Sc3CoRuGa4 (space group P-6)
functional: DFT (r2SCAN)
ΔHf: -0.6 eV atom⁻¹

K2CuMgBr5 (space group Cmc21)
functional: hybrid DFT (HSE06)
theoretical bandgap: 3.5 eV

AcMnN2 (space group C2)
functional: DFT (r2SCAN)
mass density: 8.08 g/cc
energy relative to competing phases: -53 meV/atom
energy of cohesion: 5.14 eV atom⁻¹

YMg2ZnSn2 (space group Pmc21)
functional: DFT (r2SCAN)
imaginary part of the dielectric constant due to interband transitions at 3 eV: 18
imaginary part of the dielectric constant due to interband transitions at 5 eV: 5.7

MnTi2S6 (space group C2/m)
functional: r2SCAN+rVV10 shifted to the HSE06 gap
refractive index extrapolated to infinite wavelength: 3.77
optical permittivity ε_opt: 14.2
real refractive index (589 nm): 3.93
long-wavelength refractive-index anisotropy: 1.213
589 nm birefringence: 0.688
direct absorption onset at α = 1 μm⁻¹: 0.96 eV

NbRhZn2 (space group Pmmn)
functional: DFT (r2SCAN)
reflectivity for light of wavelength 450 nm: 49 %
reflectivity for light of wavelength 550 nm: 56 %
reflectivity for light of wavelength 633 nm: 60 %
reflectivity for light of wavelength 650 nm: 61 %

chalcopyrite ZGP (space group I-42d)
functional: DFT-PBE
G_iso: 48.9 GPa
polycrystalline Young's modulus E: 120 GPa
Poisson's ratio of a randomly oriented polycrystal: 0.230
C11: 120 GPa
C12: 50.7 GPa
C13: 52.2 GPa

Mg3TiPd4 (space group P4/mmm)
functional: DFT (r2SCAN)
volume: 16 Å³/atom

Hf0.43Y0.36Al0.21O0.8N0.61 glass
functional: DFT (r2SCAN)
remark: a learned potential made the glass
total dielectric constant (electronic + ionic): 20.759

TlOsOCl4 (space group C2/m)
functional: r2SCAN+rVV10 shifted to the HSE06 gap
theoretical absorption onset relative to the band gap: 0.06 eV
ideal solar cell efficiency for a 0.5 μm thick absorber with direct absorption only: 30.1 %

CaAlSiN3 (space group P21)
functional: DFT (r2SCAN)
max. longitudinal piezo coefficient e: 0.58 C/m²
highest longitudinal piezoelectric charge constant d: 2.8 pC/N
maximum shear piezoelectric response d_shear: 6.8 pC/N
magnitude of dh: 0.6 pC/N
maximum longitudinal piezoelectric voltage coefficient: 29.8 mV m/N
maximum thickness-mode electromechanical coupling coefficient k_t²: 1.1 %

Co4Pt5Zn (space group P4/mmm)
functional: DFT (LDA)
lowest optical-branch frequency at the BZ center (negative for an imaginary mode): 45.11 cm-1